Formula; Symmetry; Functional; Electronic specific heat coefficient γ [mJ/(mol K²)]
Pd₆PH₃; No. 99; PBEsol with the coupling to phonons; 8.45